Computed values

BaLaSe$_{2}$F [P4/nmm, tetragonal]
functional: r2SCAN+rVV10
cell volume V: 280.9 Å³
number of atoms in the cell: 10

Ba$_{3}$SbBO$_{3}$ [P6$_{3}$/mmc, hexagonal]
functional: r²SCAN
cell volume V: 397.0 Å³
number of formula units Z: 2

PNTe [P-1, triclinic]
functional: r2SCAN+rVV10
cell volume V: 1297 Å³
number of atoms in the cell: 60

FrCdI$_{3}$ [C2/m, monoclinic]
functional: PET-MAD-S 1.6 (machine-learned potential)
cell volume V (Z = 4): 964.9 Å³